DFT-PBEsol predicts that trigonal Bi₂K₂Na₃Rb (P3m1) has a unit cell volume of 309.6 Å³ and a number of formula units Z of 1.
DFT-PBE predicts that hcp magnesium (P6₃/mmc) has a unit cell volume (2 atoms) of 45.76 Å³.
PET-OMAD-S (machine-learned potential) gives rhombohedral Cu₃NbSe₃Te (R3m) a unit cell volume (hexagonal axes) of 543.6 Å³ and a number of formula units Z of 3.
optB88-vdW gives full-Heusler MnNi₂Sn a volume of the conventional unit cell of 221.1 Å³ and a number of formula units Z of 4.
DFT (r2SCAN) gives tetragonal AgAl₂LiSe₄ (I4̄) a unit-cell volume of 382.4 Å³ and a number of atoms in the cell of 16.
DFT-PBEsol gives cubic Ba₂MgMoO₆ (Fm3̄m) a volume of the unit cell of 525.1 Å³ and a number of formula units Z of 4.
r2SCAN+rVV10 predicts that Rb2Hg3Sn2S8 (P21/c) has a volume of the conventional unit cell of 879.3 Å³ and a number of atoms in the cell of 30.
DFT-PBEsol predicts that hexagonal LaF₃ (lanthanum fluoride) (P6₃/mmc) has a unit-cell volume of 107.6 Å³, a number of atoms in the cell of 8 and a volume per atom of 13.45 Å³.
DFT (r2SCAN) predicts that Ca2Y2Pt3 (R-3m) has a unit-cell volume (hexagonal axes, Z = 3) of 496.9 Å³ and a volume per atom of 23.66 Å³.
r2SCAN+U gives rhombohedral AgTaO₃ (silver tantalate) (R3̄c) a unit cell volume (hexagonal axes) of 363.3 Å³ and a number of atoms in the cell of 30.
r2SCAN+SOC predicts that orthorhombic C₄NbW₃ (Amm2) has a unit cell volume of 170.8 Å³, a number of atoms in the cell of 16 and a volume per atom of 10.67 Å³.
LAK gives trigonal Ag₂AuPd (P3̄m1) a volume of the conventional unit cell of 89.36 Å³ and a number of atoms in the cell of 4.
r2SCAN-L gives La3MnSb (P4mm) a conventional cell volume of 144.2 Å³ and a number of atoms in the cell of 5.
DFT (r2SCAN) gives orthorhombic RuSm₂ (Pnma) a unit-cell volume (12 atoms) of 300.0 Å³.
r2SCAN+D3(BJ) predicts that rhombohedral AsSb₃Te₃ (R3̄m) has a conventional cell volume (hexagonal axes) of 1276 Å³, a number of atoms in the cell of 42 and a volume per atom of 30.39 Å³.
DFT-PBE predicts that tetragonal NaO₄VY (I4mm) has a unit-cell volume (Z = 2) of 165.0 Å³.
PET-MAD-S 1.6+D3(BJ) (machine-learned potential) gives wurtzite gallium antimonide (P6₃mc) a unit cell volume of 113.7 Å³ and a number of formula units Z of 2.
DFT (r2SCAN) predicts that rhombohedral KLi₆MoO₆ (R3̄m) has a cell volume V (hexagonal axes, Z = 3) of 412.0 Å³.
rev-vdW-DF2 predicts that tetragonal MgO₂Pb (P4mm) has a cell volume V (Z = 1) of 70.10 Å³.
MACE-MPA-0 (machine-learned potential) predicts that In2AlGaO6 (R3) has a unit cell volume (hexagonal axes) of 329.8 Å³ and a number of atoms in the cell of 30.
DFT-PBEsol predicts that ZrTiGe2O8 (C222) has a volume of the conventional unit cell of 281.3 Å³ and a number of formula units Z of 2.
LAK predicts that In2PSb (R3m) has a volume of the conventional unit cell (hexagonal axes) of 382.1 Å³ and a number of formula units Z of 3.
DFT-PBE predicts that orthorhombic AgAuIn₂ (Cmmm) has a cell volume V (8 atoms) of 179.1 Å³.
r2SCAN+rVV10 gives LaNb(PO4)2(SO4) (Cc) a volume of the unit cell of 1064 Å³ and a number of formula units Z of 4.